Computed values

Formula, Space group, System, Method, V/N [Å^3/atom]
Pt3In0.5Mn0.5, Pm-3m, statistically disordered mixed crystal, r2SCAN meta-GGA, 15.6
tetragonal Sr2MgAl3Ge4, P-4m2, -, r2SCAN meta-GGA, 22.2
Pt2Si3, P63/mmc, +1% biaxial strain in the (10-10) plane, DFT (PBEsol), 15.9
Mg0.893Cd0.107SiAs2, I-42d, statistically disordered mixed crystal, r2SCAN meta-GGA, 23.4
MnCu2, C2/m, -, r2SCAN meta-GGA, 12.4
orthorhombic Ca3Ni3Al, Cmcm, -, r2SCAN meta-GGA, 20.1
cubic NbMn, Pm-3m, -, HSE06 hybrid DFT, 14.1
tetragonal CaHF, P4/nmm, -, SCAN+rVV10, 13.3